## RuCr₈ in I4/mmm, No. 139
DFT (PBEsol) results
unit-cell volume (Z = 2): 206.8 Å³
volume per atom: 11.49 Å³

## Cu₂BaS₂ in P2₁/c, No. 14
DFT (r2SCAN) results
unit cell volume (Z = 4): 425.8 Å³

## A15 Nb₃Sb
OFR2 results
unit cell volume: 144.6 Å³
number of atoms in the cell: 8

## BaAs in P6̄m2, No. 187
DFT (PBEsol) results
unit-cell volume (4 atoms): 140.1 Å³

## ordered MoSe₀.₇₅Te₁.₂₅ in P3m1, No. 156
rev-vdW-DF2 results
conventional cell volume (12 atoms): 281.4 Å³

## HfZr3Co4Zn4 in Cm
PET-OMat-S (machine-learned potential) results
unit cell volume: 368.7 Å³
number of atoms in the cell: 24

## Ru₂GeSi in P2₁, No. 4
DFT (PBE) results
cell volume: 111.6 Å³
number of formula units Z: 2

## CuNiCo in P3m1, No. 156
EAM (force field) results
unit-cell volume: 33.78 Å³
number of atoms in the cell: 3

## Cs3YF6 in Fm-3m
DFT (r2SCAN) results
cell volume (Z = 4): 978.4 Å³

## MnN in Pmmn
DFT (r2SCAN) results
unit cell volume: 140.0 Å³
number of formula units Z: 6

## cesium strontium bromide in Pnma, No. 62
DFT (PBE) results
cell volume (Z = 4): 846.2 Å³
volume per atom: 42.31 Å³

## Al₄Co₃Ru in P4/mmm, No. 123
hybrid DFT (HSE06) results
cell volume: 93.47 Å³
number of atoms in the cell: 8